Within the Wannier-Mott model (on r2SCAN's masses and permittivity), NaGeSbTe3 in P3m1 (remark: by the Wannier-Mott model) is found to have a calculated electron–hole binding energy counted in the optical gap E_opt of 0.01 eV.